When AlSbO3 [R3m] is calculated with PBEsol, with the gap widened to HSE06's, the optical dielectric constant ε∞ with the gap opened to match HSE06 is 4.4 and the static permittivity εs (HSE06-corrected band gap) is 15.1.
When SnPdS [P2_13] is calculated with PBEsol, with the gap widened to HSE06's, the optical dielectric constant ε∞ with the gap opened to match HSE06 is 28.5 and the static permittivity εs (HSE06-corrected band gap) is 40.1.
When chalcopyrite MgGeAs2 is calculated with PBEsol, with the gap widened to HSE06's, the optical dielectric constant ε∞ with the gap opened to match HSE06 is 9.8 and the static permittivity εs (HSE06-corrected band gap) is 12.0.
When zinc-blende BeSe [F-43m] is calculated with PBEsol, with the gap widened to HSE06's, the optical dielectric constant ε∞ with the gap opened to match HSE06 is 5.5 and the static permittivity εs (HSE06-corrected band gap) is 7.0.